Computed values

Q: What does r²SCAN give for orthorhombic Na4P3 (Cmcm)?
A: The vibrational entropy (50 K) is 20.3 J/(mol K), the vibrational entropy (100 K) is 72.8 J/(mol K), the vibrational entropy (200 K) is 163.1 J/(mol K), the vibrational entropy (298 K) is 225.4 J/(mol K), the vibrational entropy (600 K) is 342.3 J/(mol K) and the vibrational entropy (1000 K) is 430.5 J/(mol K).

Task: estimate the r²SCAN result for tetragonal Co14IrPt (P4/mmm).
Answer: energy above hull 25 meV/atom, cohesive energy 4.94 eV/atom, states at Fermi level 0.75 per eV per atom, unenhanced Sommerfeld coefficient 28.2 mJ/(mol K²), density 10.96 g/cm³ and formation energy with spin-orbit coupling -0.004 eV/atom

Q: What does r2SCAN+rVV10 give for Ag2MnGaSe4 (I-4)?
A: The isochoric heat capacity (50 K) is 84.0 J/(mol K), the isochoric heat capacity (100 K) is 142.4 J/(mol K), the isochoric heat capacity (200 K) is 180.8 J/(mol K), the isochoric heat capacity (298 K) is 190.4 J/(mol K), the isochoric heat capacity (600 K) is 197.6 J/(mol K) and the isochoric heat capacity (1000 K) is 198.4 J/(mol K).

Task: estimate the PET-OMat, harmonic, at constant volume, on a structure that the potential relaxed and DFT didn't result for monoclinic Ni3MoO6 (P21/c).
Answer: harmonic heat capacity at 298 K by a learned potential 194 J/(mol K)